DFT results

[r2SCAN meta-GGA] LaAu5Si2 (Immm): colour CIELAB (L*) = 76, colour CIELAB (a*) = 5, colour CIELAB (b*) = 5, colour CIELAB (C*) = 7
[r2SCAN meta-GGA] Pd2AsTe (P-6m2): colour CIELAB (L*) = 87, colour CIELAB (a*) = -2, colour CIELAB (b*) = 5, colour CIELAB (C*) = 6
[r2SCAN meta-GGA] Na4Zn2GeSi (Amm2): colour CIELAB (L*) = 77, colour CIELAB (a*) = -4, colour CIELAB (b*) = -2, colour CIELAB (C*) = 4
[r2SCAN+rVV10] BiSb4S8 (F-43m): colour CIELAB (L*) = 68, colour CIELAB (a*) = -3, colour CIELAB (b*) = -1, colour CIELAB (C*) = 4
[r2SCAN meta-GGA] YMoRu (Imma): colour CIELAB (L*) = 85, colour CIELAB (a*) = -1, colour CIELAB (b*) = 2, colour CIELAB (C*) = 2
[r2SCAN meta-GGA] HoMn2 (Fd-3m): colour CIELAB (L*) = 75, colour CIELAB (a*) = 3, colour CIELAB (b*) = 1, colour CIELAB (C*) = 3
[r2SCAN meta-GGA] CaHfTaIr2 (I-4m2): colour CIELAB (L*) = 70, colour CIELAB (a*) = 3, colour CIELAB (b*) = 4, colour CIELAB (C*) = 5
[r2SCAN+rVV10] AuBi3 (P21/m): colour CIELAB (L*) = 89, colour CIELAB (a*) = 0.00, colour CIELAB (b*) = 1, colour CIELAB (C*) = 1
[r2SCAN meta-GGA] Y2MnAl3 (R-3m): colour CIELAB (L*) = 79, colour CIELAB (a*) = 1, colour CIELAB (b*) = 6, colour CIELAB (C*) = 6
[r2SCAN+rVV10] GeS (Pmma): colour CIELAB (L*) = 52, colour CIELAB (a*) = 3, colour CIELAB (b*) = -1, colour CIELAB (C*) = 3
[r2SCAN meta-GGA] LaNi2Zn10 (Fmmm): colour CIELAB (L*) = 84, colour CIELAB (a*) = -2, colour CIELAB (b*) = 0.00, colour CIELAB (C*) = 2
[r2SCAN meta-GGA] La2Cu2In (Cmmm): colour CIELAB (L*) = 79, colour CIELAB (a*) = -3, colour CIELAB (b*) = 3, colour CIELAB (C*) = 5
[r2SCAN meta-GGA] Sc6Ga2Al (Immm): colour CIELAB (L*) = 78, colour CIELAB (a*) = 1, colour CIELAB (b*) = 5, colour CIELAB (C*) = 5
[r2SCAN meta-GGA] SrLaAu4 (Immm): colour CIELAB (L*) = 78, colour CIELAB (a*) = -4, colour CIELAB (b*) = 16, colour CIELAB (C*) = 17
[r2SCAN meta-GGA] LaAcCuS4 (P21/m): colour CIELAB (L*) = 54, colour CIELAB (b*) = -2, colour CIELAB (C*) = 3
[r2SCAN meta-GGA] La2Ni3AgSi4 (P-4m2): colour CIELAB (L*) = 73, colour CIELAB (a*) = 1, colour CIELAB (b*) = 0.00, colour CIELAB (C*) = 1
[r2SCAN meta-GGA] 4H-Au (P63/mmc): colour CIELAB (L*) = 81, colour CIELAB (a*) = 16, colour CIELAB (b*) = 7, colour CIELAB (C*) = 17
[r2SCAN+rVV10] PtTeSe (P3m1): colour CIELAB (L*) = 81, colour CIELAB (a*) = -1, colour CIELAB (b*) = -3, colour CIELAB (C*) = 3
[r2SCAN meta-GGA] AuZr6N4 (Cmcm): colour CIELAB (L*) = 79, colour CIELAB (a*) = 0.00, colour CIELAB (b*) = 5, colour CIELAB (C*) = 5
[r2SCAN meta-GGA] La2MgIn3 (Fmmm): colour CIELAB (L*) = 79, colour CIELAB (a*) = 3, colour CIELAB (b*) = 4, colour CIELAB (C*) = 5
[r2SCAN meta-GGA] TiPdSi (P21/m): colour CIELAB (L*) = 79, colour CIELAB (a*) = 0.00, colour CIELAB (b*) = 5, colour CIELAB (C*) = 5
[r2SCAN meta-GGA] Hf6Al7 (R-3m): colour CIELAB (L*) = 81, colour CIELAB (a*) = 0.00, colour CIELAB (b*) = 4, colour CIELAB (C*) = 4
[r2SCAN meta-GGA] Mg2Cu5Ga4 (Fmmm): colour CIELAB (L*) = 87, colour CIELAB (a*) = 0.00, colour CIELAB (b*) = 5, colour CIELAB (C*) = 5
[r2SCAN meta-GGA] MgPt3 (Cmmm): colour CIELAB (L*) = 84, colour CIELAB (a*) = 0.00, colour CIELAB (b*) = 5, colour CIELAB (C*) = 5
[r2SCAN meta-GGA] Y3Mg3PtCuGa (P-6): colour CIELAB (L*) = 83, colour CIELAB (a*) = -6, colour CIELAB (b*) = 4, colour CIELAB (C*) = 7
[r2SCAN meta-GGA] CuAgAl (I4mm): colour CIELAB (L*) = 80, colour CIELAB (a*) = 5, colour CIELAB (b*) = 1, colour CIELAB (C*) = 5
[r2SCAN meta-GGA] Sr2Pt4GaAs3 (P-4m2): colour CIELAB (L*) = 76, colour CIELAB (a*) = -1, colour CIELAB (b*) = 11, colour CIELAB (C*) = 11
[r2SCAN meta-GGA] BaCaZn4 (Immm): colour CIELAB (L*) = 87, colour CIELAB (a*) = -4, colour CIELAB (b*) = 11, colour CIELAB (C*) = 11
[r2SCAN meta-GGA] CaAu4Al2 (I4/mmm): colour CIELAB (L*) = 85, colour CIELAB (a*) = 0.00, colour CIELAB (b*) = 6, colour CIELAB (C*) = 6
[r2SCAN meta-GGA] Zr6InAl (Pm-3): colour CIELAB (L*) = 82, colour CIELAB (a*) = 2, colour CIELAB (b*) = -1, colour CIELAB (C*) = 2
[r2SCAN meta-GGA] ZrTa2P (Cmcm): colour CIELAB (L*) = 76, colour CIELAB (a*) = 2, colour CIELAB (b*) = 2, colour CIELAB (C*) = 3
[r2SCAN meta-GGA] TaFeNiRu (Pmmm): colour CIELAB (L*) = 83, colour CIELAB (a*) = 0.00, colour CIELAB (b*) = 0.00, colour CIELAB (C*) = 0.00